DFT results

- ZnBe2Se3 (Cc), Zn 2p core level, reference: zinc, in space group 194: DFT-r2SCAN binding energy from the valence band top 1021.17 eV, binding energy shift -0.63 eV, initial state part of the shift -1.78 eV, screening part of the shift 1.15 eV
- HfZr3O8 (I-42m), Zr 3d5/2 core level: DFT-HSE06 binding energy from the valence band top 177.95 eV
- chalcopyrite CuGaSe2 (I-42d), Ga 2p core level, reference: gallium, in space group 64: DFT-r2SCAN binding energy from the valence band top 1117.50 eV, binding energy shift 1.10 eV, initial state part of the shift 0.39 eV, screening part of the shift 0.70 eV
- MgZn3Se4 (P-43m), Se 3d5/2 core level: DFT-HSE06 binding energy from the valence band top 52.31 eV
- Ca2PO3N (Pnma), P 2p3/2 core level: DFT-HSE06 binding energy from the valence band top 130.55 eV
- Ca2CuO3 (Immm), Ca 2p core level, reference: calcium, in space group 225: DFT-r2SCAN binding energy from the valence band top 344.92 eV, binding energy shift -1.28 eV, initial state part of the shift -3.44 eV, screening part of the shift 2.15 eV
- wurtzite GaP (P63mc), Ga 2p core level, reference: gallium, in space group 64: DFT-r2SCAN binding energy from the valence band top 1116.61 eV, binding energy shift 0.21 eV, initial state part of the shift -0.48 eV, screening part of the shift 0.70 eV
- ScPS4 (P-1), S 2p3/2 core level: DFT-HSE06 binding energy from the valence band top 160.39 eV
- orthorhombic BaTiO3, Ti 2p core level, reference: titanium, in space group 194: DFT-r2SCAN binding energy from the valence band top 455.34 eV, binding energy shift 1.54 eV, initial state part of the shift -0.23 eV, screening part of the shift 1.78 eV
- CaV4O9 (P4/n), O 1s core level: DFT-HSE06 binding energy from the valence band top 528.04 eV
- chalcopyrite CuGaTe2, Cu 2p3/2 core level: DFT-HSE06 binding energy from the valence band top 930.19 eV
- γ-TaON, O 1s core level: DFT-HSE06 binding energy from the valence band top 527.47 eV
- stannite Cu2ZnGeSe4 (I-42m), Ge 3d core level, reference: germanium, in space group 227: DFT-r2SCAN binding energy from the valence band top 30.36 eV, binding energy shift 1.00 eV, initial state part of the shift 1.23 eV, screening part of the shift -0.22 eV
- Al4SbAs3 (P-43m), Al 2p core level, reference: aluminium, in space group 225: DFT-r2SCAN binding energy from the valence band top 72.79 eV, binding energy shift 0.09 eV, initial state part of the shift -0.48 eV, screening part of the shift 0.57 eV
- 1T-ZrSe2 (P-3m1), Zr 3d core level, reference: zirconium, in space group 194: DFT-r2SCAN binding energy from the valence band top 180.48 eV, binding energy shift 1.68 eV, initial state part of the shift 0.92 eV, screening part of the shift 0.76 eV
- Ge3SiO8 (P3221), Si 2p3/2 core level: DFT-HSE06 binding energy from the valence band top 98.33 eV
- olivine-type Ca2GeO4, Ge 3d core level, reference: germanium, in space group 227: DFT-r2SCAN binding energy from the valence band top 28.02 eV, binding energy shift -1.34 eV, initial state part of the shift -2.67 eV, screening part of the shift 1.34 eV
- CaAl2Si2-type BaMg2As2 (P-3m1), Mg 2p3/2 core level: DFT-HSE06 binding energy from the valence band top 49.35 eV
- ScGa3N4 (Cm), N 1s core level, reference: TiN, in space group 225: DFT-r2SCAN binding energy from the valence band top 394.94 eV, binding energy shift -2.23 eV, initial state part of the shift -3.01 eV, screening part of the shift 0.78 eV
- rhombohedral LaOF, La 3d5/2 core level: DFT-HSE06 binding energy from the valence band top 827.26 eV
- LaYO3 (Ibca), La 3d5/2 core level: DFT-HSE06 binding energy from the valence band top 826.47 eV
- tetragonal TlInTe2 (I4/mcm), Tl 4f7/2 core level: DFT-HSE06 binding energy from the valence band top 116.73 eV
- orthorhombic Sb2Se3 (Pnma), Se 3d5/2 core level: DFT-HSE06 binding energy from the valence band top 52.54 eV
- orthorhombic InVO4, O 1s core level, reference: IrO2, in space group 136: DFT-r2SCAN binding energy from the valence band top 527.98 eV, binding energy shift -2.02 eV, initial state part of the shift -3.34 eV, screening part of the shift 1.32 eV